Calculated properties

β-tin Si (I41/amd)
functional: PBE
density of states within about 0.4 eV of the Fermi energy: 0.392 states/eV per atom

ZrTiMo<sub>2</sub>N<sub>4</sub> (Pmm2), (1,1) superlattice
functional: LDA
density of states within about 0.4 eV of the Fermi energy: 0.534 states/eV per atom

Hf2Mo2CN (Cmmm)
functional: PBE
density of states within about 0.4 eV of the Fermi energy: 0.601 states/eV per atom

Pt7Si4 (Imm2), -0.5% biaxial strain in the (100) plane
functional: PBEsol
density of states within about 0.4 eV of the Fermi energy: 0.321 states/eV per atom
strain-induced change in total energy: 0.453 meV atom⁻¹
mean in-plane stress σ<sub>∥</sub> (positive = tensile): -0.663 GPa

fcc Hf
functional: PW91
density of states within about 0.4 eV of the Fermi energy: 1.397 states/eV per atom

Ta<sub>2</sub>NbCN<sub>2</sub> (P1), neutral niobium vacancy (V<sub>Nb</sub>), 36-site supercell
functional: PBE
density of states within about 0.4 eV of the Fermi energy: 0.325 states/eV per atom

Li<sub>2</sub>AlZn (Pmma), (2,2) superlattice
functional: PBEsol
density of states within about 0.4 eV of the Fermi energy: 0.231 states/eV per atom
G<sub>H</sub>: 42.15 GPa
Hill-averaged Young's modulus: 98.41 GPa
Hill-averaged Poisson ratio: 0.167
speed of sound (longitudinal, polycrystalline): 5.915 km s⁻¹
aggregate shear-wave velocity V<sub>S</sub>: 3.739 km s⁻¹

B2 RuTi (Pm-3m)
functional: r2SCAN
density of states within about 0.4 eV of the Fermi energy: 0.247 states/eV per atom